Calculated properties

CaTi2O4-type magnesium aluminate (100), terminated by MgAl<sub>2</sub>O<sub>4</sub> over MgAl<sub>2</sub>O<sub>4</sub>, from the bulk band edges
functional: HSE06
surface ionization energy: 7.34 eV

Sc2V2O7 [P-1]
functional: r²SCAN+U
nearest neighbours (V–O): 1.74 Å
nearest neighbours (Sc–O): 2.04 Å

orthorhombic Zn<sub>3</sub>Al [Pmmm]
functional: r2SCAN
field gradient Vzz (Al): 0.33 ×10²¹ V/m²
field gradient's asymmetry (Al): 0.92
quadrupole coupling size (Al): 1.18 MHz
highest NQR line (Al): 0.316 MHz

AgCrZrS4 [Imma], at 600 K
functional: r2SCAN
cubic forces at classical thermal displacements percent of harmonic: 27
four phonon percent of heat carrying phonons scattering: 20
tunnelling percent of conductivity: 23

orthorhombic Ba<sub>3</sub>CaS<sub>4</sub> [Pmma]
functional: r²SCAN+D4
remark: doubtful: it includes the strain energy of another functional's geometry
energy relative to the P4/mmm order: -2.080 meV/atom

Fr2ThI6 [Fm-3m]
functional: r²SCAN+rVV10
mean Bader charge (Fr): 0.85 e
mean Bader charge (Th): 2.23 e
mean Bader charge (I): -0.66 e

monoclinic C<sub>12</sub>H<sub>8</sub>FeN<sub>10</sub> [C2/m], conduction-band electrons
functional: r²SCAN+SOC
remark: The undoped crystal's own electrons and holes change the coefficient by 10 μV/K or more up to 10¹⁸ per cm³ at 900 K, and the second set's often at heavier doping and lower temperature too. Those values hang on the gap, and on giving electrons and holes the same relaxation time. r2SCAN usually makes a gap too narrow. HSE06 gives these bands a gap of 2.90 eV; The electrons are so heavy that they may hop rather than move in bands, which the calculation assumes
highest power factor over relaxation time (300 K): 6.5 ×10¹⁰ W/(m K² s)
highest power factor over relaxation time (600 K): 6.1 ×10¹⁰ W/(m K² s)
highest power factor over relaxation time (900 K): 5.3 ×10¹⁰ W/(m K² s)

P-31c Ti6O(0001) on Fm-3m PtSn2(111)
functional: r²SCAN+rVV10
work of separation: 2.65 J/m²
shortest distance across: 2.60 Å
contact potential: 0.12 eV

triclinic Ni<sub>7</sub>Ir<sub>2</sub>Cu<sub>2</sub> [P-1]
functional: HSE06
calculated band gap: 0.00 eV

BiSb<sub>3</sub>SeTe<sub>5</sub>, two-dimensional crystal, uniaxially strained in-plane by +2%, normal to a shortest lattice vector
functional: r2SCAN
remark: doubtful
electron affinity: 4.37 eV

CV<sub>2</sub>, slab model of the (110) surface, thickness ~7 Å, Mo replacing the outermost V atoms
functional: TASK
density of states within about 0.2 eV of the Fermi level: 0.850 states/eV per atom

Sr2Cr(CO3)F5 [P21/c]
functional: r²SCAN+U
field gradient Vzz (Cr): 0.59 ×10²¹ V/m²
field gradient's asymmetry (Cr): 0.25
quadrupole coupling size (Cr): 2.15 MHz
highest NQR line (Cr): 1.08 MHz
field gradient Vzz (C): 2.98 ×10²¹ V/m²
field gradient's asymmetry (C): 0.11